First-principles data

formula	symmetry	functional	result
Nb<sub>2</sub>S<sub>2</sub>SeTe	Pm	rVV10	cell volume 137.6 Å³; number of formula units Z 1; volume per atom 22.94 Å³
BiMgF<sub>7</sub>	Imma	r2SCAN meta-GGA	cell volume 589.3 Å³; number of formula units Z 4
GeSi<sub>4</sub>C<sub>5</sub>	I-4m2	GGA-PBE	cell volume 216.5 Å³; number of formula units Z 2; volume per atom 10.82 Å³
LaSb<sub>2</sub>O<sub>6</sub>	P-31m	r2SCAN meta-GGA	cell volume (Z = 1) 133.3 Å³; volume per atom 14.81 Å³
BaMgGe	Pnma	GGA-PBEsol	cell volume 327.0 Å³; number of atoms in the cell 12
Ta4Pt5Sn5	I-4	r2SCAN meta-GGA	cell volume (28 atoms) 601.2 Å³
TiVC<sub>2</sub>	P-6m2	DFT-LDA	cell volume 43.23 Å³; number of formula units Z 1
HfZr<sub>2</sub>ScGa<sub>4</sub>Sb<sub>4</sub>	Imm2	GGA-PBEsol	cell volume 505.5 Å³; number of formula units Z 2
SrY<sub>2</sub>AgAu<sub>2</sub>In<sub>3</sub>	Amm2	r2SCAN meta-GGA	cell volume (Z = 2) 429.3 Å³
GaBiS2	R-3m	PET-OMat-S (machine-learned potential)	cell volume (hexagonal axes) 291.5 Å³; number of atoms in the cell 12
V5P4	I4/m	r2SCAN meta-GGA	cell volume (Z = 2) 254.2 Å³
PtPdTe<sub>4</sub>	P2/m	GGA-PBEsol	cell volume 144.5 Å³; number of formula units Z 1; volume per atom 24.09 Å³